First-principles data

compound; space group; theory; result
Ag2Mo2O7; P-1; r2SCAN; "mean Bader charge on silver atoms 0.77 e; mean Bader charge on molybdenum atoms 2.77 e; mean Bader charge on oxygen atoms -1.01 e"
SrMg3Rh; Pm-3m; r2SCAN; "mean Bader charge on strontium atoms 1.28 e; mean Bader charge on magnesium atoms 1.17 e; mean Bader charge on rhodium atoms -4.79 e"
Ag2CoGaF7 weberite; -; r²SCAN+U; "mean Bader charge on silver atoms 0.81 e; mean Bader charge on cobalt atoms 1.57 e; mean Bader charge on gallium atoms 2.20 e; mean Bader charge on fluorine atoms -0.77 e"
BiMgO3; P21/c; r2SCAN; "mean Bader charge on bismuth atoms 2.27 e; mean Bader charge on magnesium atoms 1.76 e; mean Bader charge on oxygen atoms -1.34 e"
BaPd5P3; Cmcm; r2SCAN; "mean Bader charge on barium atoms 1.34 e; mean Bader charge on palladium atoms -0.10 e; mean Bader charge on phosphorus atoms -0.28 e"
Na6CoF8; Fm-3m; r²SCAN+U; "mean Bader charge on sodium atoms 0.90 e; mean Bader charge on cobalt atoms 1.50 e; mean Bader charge on fluorine atoms -0.86 e"
CaCoPdSi2; I-4m2; r2SCAN; "mean Bader charge on calcium atoms 1.40 e; mean Bader charge on cobalt atoms -0.24 e; mean Bader charge on palladium atoms -1.07 e; mean Bader charge on silicon atoms -0.04 e"
Pr(HPO3)(H2PO2)·2H2O; P212121; r²SCAN+rVV10; "mean Bader charge on praseodymium atoms 2.38 e; mean Bader charge on hydrogen atoms 0.11 e; mean Bader charge on phosphorus atoms 3.56 e; mean Bader charge on oxygen atoms -1.47 e"
LiSbAt4; C2/m; r²SCAN+rVV10; "mean Bader charge on lithium atoms 0.90 e; mean Bader charge on antimony atoms 0.81 e; mean Bader charge on astatine atoms -0.43 e"
Na8Mn4O11; P1; r²SCAN+U; "mean Bader charge on sodium atoms 0.85 e; mean Bader charge on manganese atoms 1.82 e; mean Bader charge on oxygen atoms -1.28 e"
Hf2Co3Pt3; Pmmm; r2SCAN; "mean Bader charge on hafnium atoms 1.78 e; mean Bader charge on cobalt atoms -0.09 e; mean Bader charge on platinum atoms -1.10 e"
LaPd2Bi2; P4/nmm; r²SCAN+rVV10; "mean Bader charge on lanthanum atoms 1.58 e; mean Bader charge on palladium atoms -0.71 e; mean Bader charge on bismuth atoms -0.08 e"
SrHfCu4Al2; P-6m2; r2SCAN; "mean Bader charge on strontium atoms 1.31 e; mean Bader charge on hafnium atoms 1.50 e; mean Bader charge on copper atoms -1.24 e; mean Bader charge on aluminum atoms 1.08 e"
MgHf3Ru2; P4/mmm; r2SCAN; "mean Bader charge on magnesium atoms 1.43 e; mean Bader charge on hafnium atoms 0.93 e; mean Bader charge on ruthenium atoms -1.81 e"
Sc2Rh2Au; P4/mbm; r2SCAN; "mean Bader charge on scandium atoms 1.61 e; mean Bader charge on rhodium atoms -1.19 e; mean Bader charge on gold atoms -0.84 e"
NaLa(SO4)2·H2O; P3121; r2SCAN; "mean Bader charge on sodium atoms 0.92 e; mean Bader charge on lanthanum atoms 2.35 e; mean Bader charge on hydrogen atoms 0.63 e; mean Bader charge on sulfur atoms 4.09 e; mean Bader charge on oxygen atoms -1.41 e"
Tl2Pt5S6; P21/c; r2SCAN; "mean Bader charge on thallium atoms 0.61 e; mean Bader charge on platinum atoms 0.21 e; mean Bader charge on sulfur atoms -0.38 e"
Gd3Mg3TlIn2; P-62m; r2SCAN; "mean Bader charge on gadolinium atoms 1.34 e; mean Bader charge on magnesium atoms 1.34 e; mean Bader charge on thallium atoms -2.94 e; mean Bader charge on indium atoms -2.55 e"
Ba2Fe3O8; P-1; r²SCAN+U; "mean Bader charge on barium atoms 1.64 e; mean Bader charge on iron atoms 1.90 e; mean Bader charge on oxygen atoms -1.12 e"
Bi2Cu2ScO4Te2; I4/mmm; r²SCAN+rVV10; "mean Bader charge on bismuth atoms 1.76 e; mean Bader charge on copper atoms 0.21 e; mean Bader charge on scandium atoms 2.17 e; mean Bader charge on oxygen atoms -1.29 e; mean Bader charge on tellurium atoms -0.47 e"
V3Zn3N; Fd-3m; r2SCAN; "mean Bader charge on vanadium atoms 1.01 e; mean Bader charge on zinc atoms -0.42 e; mean Bader charge on nitrogen atoms -1.79 e"
Na4CaP6O18; C2/c; r2SCAN; "mean Bader charge on sodium atoms 0.91 e; mean Bader charge on calcium atoms 1.69 e; mean Bader charge on phosphorus atoms 3.86 e; mean Bader charge on oxygen atoms -1.58 e"
AgMgCo2F8; Amm2; r²SCAN+U; "mean Bader charge on silver atoms 1.22 e; mean Bader charge on magnesium atoms 1.80 e; mean Bader charge on cobalt atoms 1.62 e; mean Bader charge on fluorine atoms -0.78 e"
RbKRe2O8; C2/m; r2SCAN; "mean Bader charge on rubidium atoms 0.93 e; mean Bader charge on potassium atoms 0.90 e; mean Bader charge on rhenium atoms 2.90 e; mean Bader charge on oxygen atoms -0.95 e"